1. non-crystalline Si0.74B0.21Zr0.05O1.895: r2SCAN+rVV10 (remark: a learned potential made the glass; the cells have voids) optical dielectric constant 2.25, zero-frequency dielectric constant 4.16
2. TiZn2 Laves phase (10-10) surface, 8.6 Å thick layer: r2SCAN specific surface energy 1.72 J/m^2
3. Cs2Cd2SnTe4 [C2/m], (010) surface, 7.0 Å film: HSE06 surface electron affinity (EA) 1.95 eV
4. ZnGa2GeN4 [Pmn21, #31], temperature: 300: r2SCAN lattice thermal conductivity along [001] at 300 K obtained by solving the BTE with r2SCAN force constants 96.86 W/m-K
5. amorphous SiO2/largely crystalline HfO2 with an oxide layer of 75% Ce and 25% Dy: r2SCAN with HSE06's opening (remark: a learned potential made the glass; 4f levels left out) calculated band gap of the slab 2.756 eV
6. RbPrS2 [R-3m, #166]: r2SCAN+rVV10 electron effective mass 0.56 m_e
7. Au6InSb [Pmm2, #25], +3% [100] uniaxial strain: PET-MAD-S 1.6 (machine-learned potential) (remark: doubtful: it relaxed to a cell whose proportions differ from the given one's by over 8%) ΔE vs. the undeformed cell 1.392 meV per atom, σ_uniaxial (tensile > 0) 0.651 GPa
8. MnAlGeO5 [Pnnm]: HSE06 max. abs. magnetic moment per Mn atom (within atomic spheres) 3.30 μ_B
9. TaNb(PO4)3 [R3c, #161]: r2SCAN shifted to the HSE06 gap refractive index for 589 nm light polarised normal to the c axis 1.74, n_c(589 nm) 2.22
10. Ti2NbCo6Ni3 [R3m, #160], -0.5% equibiaxial strain in (11-20): r2SCAN N(E) within ~0.4 eV of E_F 0.931 states/eV per atom, ΔE vs. the undeformed cell 0.775 meV per atom, mean in-plane stress (negative in compression) -2.226 GPa
11. RbHg2Br5 [P21/m, #11]: r2SCAN+rVV10 formation energy relative to the convex hull 15 meV per atom, cohesive energy 2.13 eV atom⁻¹, theoretical density 5.52 g/cc, E_form (SOC) -0.909 eV atom⁻¹
12. Au2LiSb [P4/mmm, #123]: PBEsol formation energy -0.26 eV atom⁻¹